Calculated properties

r2SCAN+U predicts that V_Mo^{×} in wolframite-type nickel(II) molybdate in P2/c (Mo-rich growth conditions) has a change of net moment of 0.0 μB.

r2SCAN+U predicts that V_Ba^{×} in orthorhombic Ba2CrO4 in Pnma (Ba-rich chemical potential, lattice site 4c, frac. coords. [0.35, 0.25, 0.93]) has a change of net moment of 0.0 μB.

r2SCAN+U predicts that V_Mn^{×} in mullite-type YMn2O5 (Wyckoff site 4h, x = 0.09, y = 0.65, z = 0.5, manganese-rich growth) has a change of net moment of 3 μB.

r2SCAN+U gives a neutral Ni vacancy in Ni5O4(AsO4)2 in C2 (site 2a at 0 0.66 0, Ni-rich) a change of net moment of 2 μB.